r²SCAN predicts that SrNiZn (space group C2/m) has an elastic shear modulus of 21 GPa and a Young's modulus (Y) of 56 GPa. r2SCAN+rVV10 gives HfGeTe3 (space group Pnma) an elastic shear modulus of 14.4 GPa, a Young's modulus (Y) of 35.5 GPa, a Poisson's ratio (μ) of 0.23, a ρ of 6.65 g/cm^3, a bulk modulus (K) of 20.5 GPa and a universal anisotropy index A^U of 1.4.